First-principles data

Within DFT (r2SCAN), calcium zinc germanide (Ca2ZnGe) [P21/m] is found to have an optical absorption per unit volume of a small spherical particle in water between 400 and 700 nm of 20 μm²/μm³ and an optical absorption per unit volume of a small spherical particle in water between 700 and 1350 nm of 3.2 μm²/μm³.
calcium iridium zinc silicide (CaIrZnSi2) [I-4m2] was studied in DFT (r2SCAN), where its optical absorption per unit volume of a small spherical particle in water between 400 and 700 nm equals 19 μm²/μm³ and its optical absorption per unit volume of a small spherical particle in water between 700 and 1350 nm equals 6.6 μm²/μm³.